DFT results

According to r2SCAN+rVV10, glassy In0.59Zn0.3Ga0.11O1.35 (remark: a learned potential made the glass) has a density of 6.399 g/cm³, a Young's modulus of 104.452 GPa, a mean coordination of the cations of 5.082, a mean bond length of 2.097 Å and a formation energy of -1.739 eV/atom. According to PBEsol, tetragonal WAl in P4/nmm has a density of 11.50 g/cm³, an energy above competing phases of 23 meV/atom and a states at Fermi level of 0.45 per eV per atom. At the r²SCAN level, monoclinic MgGa2O2 in Cm shows a density of 5.12 g/cm³, an energy above competing phases of 62 meV/atom, a cohesive energy of 4.46 eV/atom and a states at Fermi level of 0.08 per eV per atom. At the r²SCAN level, Ti4Ir5In in P4/mmm (remark: elastically unstable) shows a density of 13.7 g/cm³. According to r²SCAN, orthorhombic Mo2SiO6 in Pnma has a density of 5.20 g/cm³ and a cohesive energy of 5.97 eV/atom. At the r2SCAN+rVV10 level, glassy HfO2-La2O3-Al2O3-Lu2O3 (17 mol% La2O3, 9.2 mol% Al2O3 and 4.6 mol% Lu2O3, balance HfO2) (remark: a learned potential made the glass) shows a density of 7.779 g/cm³, a Young's modulus of 118.596 GPa, a mean coordination of the cations of 6.204, a mean bond length of 2.205 Å and a formation energy of -3.693 eV/atom. According to r²SCAN, hexagonal Zr4SiC2S in P-6m2 has a density of 5.866 g/cm³, a mean distance to the nearest neighbour of 2.430 Å, a lattice constant a of 3.376 Å, a lattice constant c of 12.88 Å and a mean distance from the Zr site to its 3 nearest neighbours of 2.320 Å. At the r2SCAN+rVV10 level, glassy Hf0.54Si0.24Ti0.11Zr0.11O2 (remark: a learned potential made the glass) shows a density of 6.77 g/cm³. According to r²SCAN, orthorhombic La4Ni2InB6 in Cmmm has a density of 6.25 g/cm³, an energy above competing phases of 298 meV/atom, a cohesive energy of 5.22 eV/atom and a states at Fermi level of 0.51 per eV per atom. At the PBEsol level, rhombohedral AuAg in R-3m shows a density of 15.08 g/cm³, a mean distance to the nearest neighbour of 2.867 Å, a lattice constant a of 2.867 Å, a lattice constant c of 14.15 Å and a shortest distance from Au to another atom of 2.867 Å. According to r2SCAN+rVV10, glassy Al0.65Si0.35OxNy (N/(N+O) = 0.25) (remark: a learned potential made the glass) has a density of 2.967 g/cm³, a Young's modulus of 155.705 GPa, a mean coordination of the cations of 4.264, a mean bond length of 1.778 Å and a formation energy of -2.596 eV/atom. At the r²SCAN level, monoclinic Ni3Pd11Sb2 in C2/m shows a density of 11.15 g/cm³, an energy above competing phases of 47 meV/atom and a cohesive energy of 4.20 eV/atom. At the r²SCAN level, orthorhombic NiPd2 in Immm shows a density of 10.99 g/cm³. At the r²SCAN level, Ti4Rh2Pd3 in C2/m shows a density of 8.77 g/cm³. According to r2SCAN+rVV10, orthorhombic Th4GeAs3 in Cmmm has a density of 9.34 g/cm³, an energy above competing phases of 1 meV/atom, a cohesive energy of 6.25 eV/atom and a states at Fermi level of 0.53 per eV per atom. At the r²SCAN level, trigonal Hf9Hg5C8 in P-3m1 shows a density of 12.87 g/cm³, an energy above competing phases of 14 meV/atom, a cohesive energy of 6.29 eV/atom and a states at Fermi level of 0.27 per eV per atom. According to r2SCAN+rVV10, Be(PF6)F in R-3 has a density of 2.48 g/cm³, an energy above competing phases of 61 meV/atom and a cohesive energy of 4.51 eV/atom. According to r2SCAN+rVV10, amorphous Hf70Al21Ti9 oxide (remark: a learned potential made the glass) has a density of 7.84 g/cm³. According to r²SCAN, SrCaCo4P4 in P4/mmm has a density of 5.27 g/cm³, an energy above competing phases of 5 meV/atom, a cohesive energy of 4.48 eV/atom and a states at Fermi level of 0.46 per eV per atom. At the r2SCAN+rVV10 level, trigonal CsIn4Bi3 in P-3m1 shows a density of 6.49 g/cm³, an energy above competing phases of 90 meV/atom, a cohesive energy of 2.51 eV/atom and a states at Fermi level of 0.23 per eV per atom. At the r2SCAN+rVV10 level, glassy HfO2-ZrO2-SiO2-Y2O3 (18.8 mol% ZrO2, 13.6 mol% SiO2 and 4.7 mol% Y2O3, balance HfO2) (remark: a learned potential made the glass) shows a density of 7.433 g/cm³, a Young's modulus of 126.730 GPa, a mean coordination of the cations of 6.094, a mean bond length of 2.085 Å and a formation energy of -3.621 eV/atom. At the r2SCAN+rVV10 level, glassy Te50S35Ge15 (remark: a learned potential made the glass; the alloy has partly unmixed) shows a density of 4.46 g/cm³. At the r2SCAN+rVV10 level, glassy Al2O3-HfO2 (33.3 mol% HfO2, balance Al2O3) (remark: a learned potential made the glass) shows a density of 4.732 g/cm³, a Young's modulus of 152.853 GPa, a mean coordination of the cations of 4.938, a mean bond length of 1.880 Å and a formation energy of -3.333 eV/atom. According to r²SCAN, ScCo2Sn in Fm-3m has a density of 7.78 g/cm³, an energy above competing phases of -16 meV/atom, a cohesive energy of 4.55 eV/atom and a states at Fermi level of 0.26 per eV per atom. In experiments on Al2O3 (trigonal, R-3c), the density is 3.9 g/cm³. In experiments on Al2O3 (α, R-3c), the cohesive energy is 3052 kJ/mol (0 K, from formation enthalpies). According to r2SCAN+rVV10, rhombohedral Al2O3 in R-3m has a density of 3.36 g/cm³, an energy above competing phases of 246 meV/atom, a cohesive energy of 6.33 eV/atom and a states at Fermi level of 0.11 per eV per atom. According to a learned potential, glassy Si0.82Ta0.18OxNy (N/(N+O) = 0.11) has a density of 3.261 g/cm³, a number density of 67.395 atoms/nm³ and a mean coordination of the cations of 4.172. At the HSE06 level, tetragonal CdPb4Te5 in I4/mmm shows a density of 7.846 g/cm³, a mean distance to the nearest neighbour of 3.112 Å, a lattice constant a of 4.573 Å, a lattice constant c of 31.96 Å and a mean distance from the Te site to its 6 nearest neighbours of 3.222 Å. According to r²SCAN, Ra2PdV2O8 in C2/m has a density of 5.42 g/cm³, an energy above competing phases of 31 meV/atom and a cohesive energy of 5.59 eV/atom. According to r2SCAN+rVV10, monoclinic CdAu2GeSe2S2 in C2 has a density of 7.07 g/cm³, an energy above competing phases of 96 meV/atom and a cohesive energy of 3.33 eV/atom. At the r²SCAN level, trigonal YSc2S3 in P-3m1 shows a density of 4.05 g/cm³, an energy above competing phases of 23 meV/atom, a cohesive energy of 5.65 eV/atom and a states at Fermi level of 0.49 per eV per atom. According to r²SCAN, trigonal Ta2Ti2Cu3 in P3m1 has a density of 10.46 g/cm³, a mean distance to the nearest neighbour of 2.535 Å, a lattice constant a of 4.889 Å, a lattice constant c of 4.970 Å, a mean distance from Ta to its 14 nearest neighbours of 2.889 Å and a mean distance from Ti to its 14 nearest neighbours of 2.888 Å. Experiment gives Sc2O3 (Ia-3) a density of 3.864 g/cm³ (powder, given as specific gravity) and a cohesive energy of 7.07 eV per atom (heats of formation). According to r²SCAN, cubic Sc2O3 in Ia-3 has a density of 3.86 g/cm³, an energy above competing phases of -729 meV/atom and a cohesive energy of 7.16 eV/atom.